Computed values

BaInMgPt2 in I-4m2 by HSE06 hybrid DFT -> density of states within about 0.2 eV of the Fermi level 0.399 states/eV per atom
Ca3O6U in P2_1/c by r2SCAN meta-GGA -> energy above hull 25 meV/atom, cohesive energy 6.27 eV/atom, density 5.34 g/cm³, formation energy with spin-orbit coupling -3.424 eV/atom [experimental value: Ca3O6U (phase not stated): formation enthalpy -3305.4 kJ/mol, or -3.4258 eV/atom (298.15 K, solution calorimetry)]